Calculated properties

Within HSE12s, Sn2Al3RhY3 (space group P-62m) is found to have a cell volume V (9 atoms) of 194.7 Å³. Al4N3As (space group Pmm2) was studied in DFT-PBEsol, where its cell volume V (8 atoms) equals 101.0 Å³ and its volume per atom equals 12.62 Å³. BaRbP (space group F-43m) was studied in BLYP, where its cell volume V (Z = 4) equals 506.8 Å³. Within DFT-HSE06, IrMoTaSc (space group F-43m) is found to have a cell volume V of 262.0 Å³, a number of formula units Z of 4 and a volume per atom of 16.38 Å³. Within r2SCAN+rVV10, Na3AsTe3 (space group P213) is found to have a cell volume V (Z = 4) of 839.7 Å³. Within DFT-r2SCAN, TaPt2 (space group Pnma) is found to have a cell volume V (Z = 4) of 190.7 Å³. Within BEEF-vdW, RuYSi (space group P-6m2) is found to have a cell volume V of 58.38 Å³ and a number of formula units Z of 1. Within BEEF-vdW, CuSn5 (space group Cmmm) is found to have a cell volume V of 309.1 Å³ and a number of formula units Z of 2. Within DFT-PBEsol, GeSSe (space group C2) is found to have a cell volume V of 301.0 Å³, a number of formula units Z of 4 and a volume per atom of 25.08 Å³. α-LiBO2 was studied in DFT-r2SCAN, where its cell volume V equals 147.1 Å³ and its number of atoms in the cell equals 16. B4P2AsSb (space group R3m) was studied in DFT-PBE, where its cell volume V (hexagonal axes, Z = 3) equals 333.6 Å³ and its volume per atom equals 13.90 Å³. GaTi2Hf (space group P-3m1) was studied in DFT-r2SCAN, where its cell volume V equals 421.7 Å³ and its number of formula units Z equals 6. ZrW3Si5 (space group Cm) was studied in DFT-PBEsol, where its cell volume V equals 266.6 Å³, its number of atoms in the cell equals 18 and its volume per atom equals 14.81 Å³. Within DFT-r2SCAN, HfTa2C3 (space group P21/m) is found to have a cell volume V (12 atoms) of 138.2 Å³. ReMo2S4Se2 (space group Cm) was studied in r2SCAN+D3(BJ), where its cell volume V equals 338.0 Å³ and its number of atoms in the cell equals 18. CoNi5Mn2 (space group P3m1) was studied in DFT-PBEsol, where its cell volume V equals 82.41 Å³ and its number of formula units Z equals 1. Hf3Si2 (space group P4/mbm) was studied in DFT-r2SCAN, where its cell volume V equals 179.3 Å³ and its number of atoms in the cell equals 10. Cd3SSeTe (space group Cm) was studied in PET-OMAD-S (machine-learned potential), where its cell volume V (12 atoms) equals 345.3 Å³. Ti3RuPt2Fe3Al3 (space group Imm2) was studied in DFT-PBEsol, where its cell volume V (24 atoms) equals 315.7 Å³. Within r2SCAN+U, FePaMoO6 (space group P-31c) is found to have a cell volume V of 219.6 Å³ and a number of formula units Z of 2. CrAlO3 (space group R-3) was studied in r2SCAN+rVV10, where its cell volume V (hexagonal axes, 30 atoms) equals 270.9 Å³. wurtzite CdSe was studied in DFT (LDA), where its cell volume V (4 atoms) equals 107.7 Å³ and its volume per atom equals 26.92 Å³. Within r2SCAN+rVV10, Zn2TeO3Cl2 (space group Pccn) is found to have a cell volume V (64 atoms) of 1210 Å³ and a volume per atom of 18.91 Å³. Co4PdNi (space group P-6m2) was studied in PET-OMat-S (machine-learned potential), where its cell volume V (6 atoms) equals 70.29 Å³.